DFT results

According to DFT (r2SCAN), La3Ga3Al2SnO14 in P321 (300 K) has a phonon thermal conductivity along the a axis of 1.1 W/m-K, a κL along b of 1.1 W/m-K and a κ_lat (c axis) of 1.8 W/m-K. At the DFT (r2SCAN) level, M'-GdTaO4 (600 K) shows a lattice thermal conductivity of 3.7 W/m-K, a κ_lat without phonon-isotope scattering of 3.7 W/m-K, a lattice thermal conductivity at a grain size of 100 nm of 3.0 W/m-K, a lattice contribution to the thermal diffusivity of 1.2 mm²/s, an isochoric heat capacity per unit volume of 3.03 MJ/(m³ K) and a Cv-weighted anharmonic phonon linewidth as % of frequency of 4.0.